Calculated properties

Ba₃Ir(CN)₃ (P6₃/m) | AMSET without the carriers' screening of phonons (r2SCAN's bands fitted to HSE06's, with spin-orbit coupling) | μh (AMSET, 600 K) 1 cm²/(V s) | AMSET-calculated p-type power factor maximized over carrier concentration at 600 K 3.9 μW/(cm K²) | thermoelectric power from AMSET for 10¹⁹ holes/cm³ at 600 K 544 μV/K | figure of merit zT at 600 K and optimal hole doping, using an assumed value of κl 0.21 | AMSET hole mobility along the second-best axis at 600 K 1 cm²/(V s) | Fröhlich scattering rate for holes in the pristine material at 600 K 699.3 per ps